DFT results

Q: What does HSE06+SOC give for Na2AgAs in Cmcm?
A: The Seebeck coefficient S of the undoped material at 600 K is -451 μV/K and the Seebeck coefficient S of the undoped material at 900 K is -337 μV/K.

Q: What does HSE06+SOC give for Te3Se4 in C2/m?
A: The Seebeck coefficient S of the undoped material at 300 K is 1 μV/K, the Seebeck coefficient S of the undoped material at 600 K is 3 μV/K and the Seebeck coefficient S of the undoped material at 900 K is 7 μV/K.

Q: What does HSE06+SOC give for tetragonal CuAl3P2Se2 in P-4m2?
A: The Seebeck coefficient S of the undoped material at 900 K is -505 μV/K.

Q: What does HSE06+SOC give for rhombohedral Cd5Te4S in R3m?
A: The Seebeck coefficient S of the undoped material at 600 K is -364 μV/K and the Seebeck coefficient S of the undoped material at 900 K is -276 μV/K.

Q: What does r2SCAN+SOC give for Ba2NF in R-3m (remark: The undoped crystal's own electrons and holes change the coefficient by 10 μV/K or more up to 10¹⁹ per cm³ at 900 K, and the second set's often at heavier doping and lower temperature too. Those values, of which some even have their sign reversed, hang on the gap, and on giving electrons and holes the same relaxation time. r2SCAN usually makes a gap too narrow. HSE06 gives these bands a gap of 1.89 eV)?
A: The intrinsic Seebeck coefficient along the a axis at 900 K is -572 μV/K and the undoped c-axis Seebeck coefficient at 900 K is -708 μV/K.

Task: estimate the r2SCAN+SOC result for orthorhombic MgCd2ZnO4 in Imma (remark: The undoped crystal's own electrons and holes change the coefficient by 10 μV/K or more up to 10¹⁸ per cm³ at 900 K, and the second set's often at heavier doping and lower temperature too. Those values hang on the gap, and on giving electrons and holes the same relaxation time. r2SCAN usually makes a gap too narrow. HSE06 gives these bands a gap of 1.92 eV).
Answer: Seebeck coefficient S of the undoped material at 600 K -482 μV/K and Seebeck coefficient S of the undoped material at 900 K -299 μV/K

Q: What does HSE06+SOC give for CuSiAsS in R3m?
A: The Seebeck coefficient S of the undoped material at 600 K is -334 μV/K and the Seebeck coefficient S of the undoped material at 900 K is -262 μV/K.

Task: estimate the HSE06+SOC result for monoclinic Th2Re2Si2C in C2/m.
Answer: Seebeck coefficient S of the undoped material at 300 K -16 μV/K, Seebeck coefficient S of the undoped material at 600 K -17 μV/K and Seebeck coefficient S of the undoped material at 900 K -15 μV/K

Q: What does r2SCAN+SOC give for WMoS4 in Cmm2 (remark: The undoped crystal's own electrons and holes change the coefficient by 10 μV/K or more up to 10¹⁸ per cm³ at 900 K, and the second set's often at heavier doping and lower temperature too. Those values hang on the gap, and on giving electrons and holes the same relaxation time. r2SCAN usually makes a gap too narrow. HSE06 gives these bands a gap of 1.49 eV)?
A: The Seebeck coefficient S of the undoped material at 600 K is -52 μV/K and the Seebeck coefficient S of the undoped material at 900 K is -32 μV/K.

Q: What does r2SCAN+SOC give for rhombohedral CuGaTeSe in R3m (remark: The undoped crystal's own electrons and holes change the coefficient by 10 μV/K or more up to 10²⁰ per cm³ at 300 K, up to 10²¹ at 600 K and up to 10²¹ at 900 K, and the second set's often at heavier doping and lower temperature too. Those values, of which some even have their sign reversed, hang on the overlap, and on giving electrons and holes the same relaxation time. r2SCAN can close a real gap. HSE06 gives these bands no gap)?
A: The intrinsic Seebeck coefficient along the a axis at 300 K is -31 μV/K, the intrinsic Seebeck coefficient along the a axis at 600 K is -46 μV/K, the intrinsic Seebeck coefficient along the a axis at 900 K is -46 μV/K, the undoped c-axis Seebeck coefficient at 300 K is -77 μV/K, the undoped c-axis Seebeck coefficient at 600 K is -110 μV/K and the undoped c-axis Seebeck coefficient at 900 K is -122 μV/K.

Q: What does r2SCAN+SOC give for orthorhombic La4O4Se3 in Amm2?
A: The Seebeck coefficient S of the undoped material at 900 K is -289 μV/K.

Task: estimate the r2SCAN+SOC result for orthorhombic Cu2CdGeSe2S2 in Fmm2 (remark: The undoped crystal's own electrons and holes change the coefficient by 10 μV/K or more up to 10¹⁸ per cm³ at 600 K and up to 10¹⁹ at 900 K, and the second set's often at heavier doping and lower temperature too. Those values, of which some even have their sign reversed, hang on the gap, and on giving electrons and holes the same relaxation time. r2SCAN usually makes a gap too narrow. HSE06 gives these bands a gap of 1.19 eV).
Answer: intrinsic Seebeck coefficient along the a axis at 300 K -466 μV/K, intrinsic Seebeck coefficient along the a axis at 600 K -222 μV/K, intrinsic Seebeck coefficient along the a axis at 900 K -140 μV/K, intrinsic b-axis thermopower at 300 K -687 μV/K, intrinsic b-axis thermopower at 600 K -303 μV/K and intrinsic b-axis thermopower at 900 K -192 μV/K

Q: What does r2SCAN+SOC give for orthorhombic ErWC2 in Pnma (remark: The undoped crystal's own electrons and holes change the coefficient by 10 μV/K or more up to 10²¹ per cm³ at 300 K, up to 10²¹ at 600 K and up to 10²¹ at 900 K, and the second set's often at heavier doping and lower temperature too. Those values, of which some even have their sign reversed, hang on the overlap, and on giving electrons and holes the same relaxation time. r2SCAN can close a real gap)?
A: The Seebeck coefficient S of the undoped material at 300 K is -2 μV/K, the Seebeck coefficient S of the undoped material at 600 K is -3 μV/K and the Seebeck coefficient S of the undoped material at 900 K is -5 μV/K.

Task: estimate the HSE06+SOC result for orthorhombic BaSi2 in Pnma.
Answer: intrinsic Seebeck coefficient along the a axis at 600 K 610 μV/K, intrinsic Seebeck coefficient along the a axis at 900 K 396 μV/K, intrinsic b-axis thermopower at 600 K -386 μV/K, intrinsic b-axis thermopower at 900 K -463 μV/K, undoped c-axis Seebeck coefficient at 600 K -238 μV/K and undoped c-axis Seebeck coefficient at 900 K -289 μV/K

Task: estimate the HSE06+SOC result for half-Heusler TaRhSn.
Answer: Seebeck coefficient S of the undoped material at 900 K -360 μV/K

Q: What does r2SCAN+SOC give for tetragonal Cu6TaNbS8 in P-4m2?
A: The intrinsic Seebeck coefficient along the a axis at 900 K is 150 μV/K and the undoped c-axis Seebeck coefficient at 900 K is 157 μV/K.